Calculated properties

1. C6H9AlF3NO (P21/c): LDA calculated band gap 3.69 eV
2. protactinium uranium oxide PaUO4 (I41/amd): r2SCAN+U calculated band gap 0.12 eV